First-principles data

DFT (r2SCAN) run on Cs2MgCl4 (I4/mmm) finished: unit cell volume (14 atoms) = 441.7 Å³, volume per atom = 31.55 Å³
TM run on Au3 In1 (Pmmn) finished: unit cell volume (8 atoms) = 143.5 Å³, volume per atom = 17.94 Å³
DFT (r2SCAN) run on Li4 S8 Sb1 Sc3 (R-3m) finished: unit cell volume (hexagonal axes) = 892.3 Å³, number of formula units Z = 3, volume per atom = 18.59 Å³
DFT-PBEsol run on zincblende cadmium(II) telluride (F-43m) finished: unit cell volume (8 atoms) = 273.7 Å³, volume per atom = 34.21 Å³
hybrid DFT (HSE06) run on Ba1 Cu2 Sb2 (P4/nmm) finished: unit cell volume = 237.9 Å³, number of atoms in the cell = 10
DFT (r2SCAN) run on Al2 As4 Sc1 Y1 (I4/mmm) finished: unit cell volume = 336.2 Å³, number of formula units Z = 2, volume per atom = 21.01 Å³
DFT (r2SCAN) run on Al1 Au1 Zr1 (F-43m) finished: unit cell volume = 249.1 Å³, number of atoms in the cell = 12
LAK run on Ge3 Na1 P3 (Pmc21) finished: unit cell volume = 328.0 Å³, number of formula units Z = 2, volume per atom = 23.43 Å³
DFT (r2SCAN) run on Mn5 N5 Ni1 (P4/nmm) finished: unit cell volume (22 atoms) = 207.5 Å³
DFT (r2SCAN) run on Mg4 Sr3 Y1 (P4/mmm) finished: unit cell volume (Z = 1) = 274.6 Å³
DFT (r2SCAN) run on Cs2 Ga1 Te4 Tl1 (C2) finished: unit cell volume = 707.4 Å³, number of atoms in the cell = 16, volume per atom = 44.21 Å³
MACE-MPA-0 (machine-learned potential) run on As1 Bi1 Ca1 Mn1 (I4/mmm) finished: unit cell volume = 398.9 Å³, number of formula units Z = 4
DFT (r2SCAN) run on Cu15 Sr2 Zn2 (R-3m) finished: unit cell volume (hexagonal axes, 57 atoms) = 816.8 Å³
DFT (r2SCAN) run on Zr5C3N2 (R-3m) finished: unit cell volume (hexagonal axes, 30 atoms) = 380.7 Å³
DFT (r2SCAN) run on Lu1 Os2 Si2 (I4/mmm) finished: unit cell volume (Z = 2) = 162.8 Å³
DFT (r2SCAN) run on Au3 Cd1 (Pm-3m) finished: unit cell volume = 72.24 Å³, number of atoms in the cell = 4, volume per atom = 18.06 Å³
hybrid DFT (HSE06) run on Al3 Co1 Cu2 Sc2 Zr1 (Amm2) finished: unit cell volume = 295.4 Å³, number of formula units Z = 2, volume per atom = 16.41 Å³
DFT-PBE run on rocksalt rubidium hydride finished: unit cell volume (8 atoms) = 221.4 Å³
DFT (r2SCAN) run on P1 Pd8 (P4/nmm) finished: unit cell volume (Z = 2) = 269.3 Å³
MACE-MPA-0 (machine-learned potential) run on Cr1 Fe4 Pd1 (F-43m) finished: unit cell volume = 302.4 Å³, number of atoms in the cell = 24
revPBE run on Co1 Mo1 Ru2 (P-6m2) finished: unit cell volume (Z = 1) = 55.37 Å³
DFT-PBE run on FeAl2F9 (P-3m1) finished: unit cell volume (Z = 1) = 155.6 Å³, volume per atom = 12.97 Å³
PET-OMat-S (machine-learned potential) run on Al1 Zn3 (R-3m) finished: unit cell volume (hexagonal axes, 12 atoms) = 187.2 Å³
DFT-PBEsol run on EuGe2-type calcium disilicide (P-3m1) finished: unit cell volume = 62.80 Å³, number of atoms in the cell = 3
r2SCAN+U run on Fe3 Mn1 O5 (Cmcm) finished: unit cell volume (Z = 4) = 368.6 Å³, volume per atom = 10.24 Å³
DFT (r2SCAN) run on B1 In2 Ir2 (Immm) finished: unit cell volume = 159.5 Å³, number of atoms in the cell = 10
DFT (r2SCAN) run on nickel disulphide (NiS2) (P-3m1) finished: unit cell volume (3 atoms) = 54.39 Å³
r2SCAN+rVV10 run on Au1 Mn2 Pd1 (Fm-3m) (remark: not the ground state) finished: unit cell volume = 249.9 Å³, number of atoms in the cell = 16
DFT-PBEsol run on Hf2ZrTiO8 (P-42m) finished: unit cell volume = 128.0 Å³, number of formula units Z = 1
DFT (LDA) run on Ba1 Bi1 (P-6m2) finished: unit cell volume = 170.5 Å³, number of atoms in the cell = 4
PET-OMat-S (machine-learned potential) run on NbW2C2N (P3m1) finished: unit cell volume = 64.79 Å³, number of formula units Z = 1
hybrid DFT (HSE06) run on Li3 S3 Se1 V1 (R3m) finished: unit cell volume (hexagonal axes) = 648.7 Å³, number of atoms in the cell = 24